Calculations on TiCoNiCu (space group P4mm) with r2SCAN meta-GGA (remark: another spin order may be lower) yield a net magnetic moment of 0.54 μB/formula unit.